formula & space group & functional & result \\
\hline
Ba-Ca-Ag compound BaCa2Ag2 & Cmc21, No. 36 & r²SCAN & Im ε_inter at ħω = 0.5 eV 89; Im ε_inter at ħω = 0.75 eV 55; Im ε_inter at ħω = 1 eV 32; Im ε_inter at ħω = 1.25 eV 18; Im ε_inter at ħω = 1.5 eV 16; Im ε_inter at ħω = 2 eV 4.9 \\
RbI2Br4 & Fddd & r²SCAN+rVV10 & Im ε_inter at ħω = 0.5 eV 0.19; Im ε_inter at ħω = 0.75 eV 0.15; Im ε_inter at ħω = 1 eV 0.12; Im ε_inter at ħω = 1.25 eV 1.9; Im ε_inter at ħω = 1.5 eV 0.61; Im ε_inter at ħω = 2 eV 2.7 \\
Zr3Ir2Au3 & P-62m & r²SCAN & Im ε_inter at ħω = 3 eV 16; Im ε_inter at ħω = 5 eV 10 \\